crystal & symmetry & method & result \\
\hline
SnGeSi4N8 & Pm & r²SCAN & hole eff. mass (directional harmonic avg.) 1.389 m_0 \\
ordered Cu$_3$VSe$_{0.5}$S$_{3.5}$ & R3m & r²SCAN+rVV10 & magnetization M 0.00 μB per atom \\